Computed values

r2SCAN+DMFT at 600 K with a fixed double counting predicts that full-Heusler Co₂FeSn (double counting: fixed, kelvin: 600) has a magnetic ions' share of the states at the poorer edge of the gap by DMFT, taken as 0 if there is no gap or a wide band sets it of 0.00 %.

r2SCAN+DMFT at 600 K gives tetragonal SrMnN₂ (I4̄2d, no. 122) (double counting: following, bands: r2scan, kelvin: 600) a magnetic ions' share of the states at the poorer edge of the gap by DMFT, taken as 0 if there is no gap or a wide band sets it of 0.00 %.

r2SCAN+DMFT at 600 K gives hexagonal Zr₂Mn₃Ge (P6₃/mmc, no. 194) (double counting: following, kelvin: 600) a magnetic ions' share of the states at the poorer edge of the gap by DMFT, taken as 0 if there is no gap or a wide band sets it of 0.00 %.

r2SCAN+DMFT at 600 K with a fixed double counting predicts that orthorhombic Mn₄NiRhGaSi (Pmm2, no. 25) (double counting: fixed, kelvin: 600) has a magnetic ions' share of the states at the poorer edge of the gap by DMFT, taken as 0 if there is no gap or a wide band sets it of 0.00 %.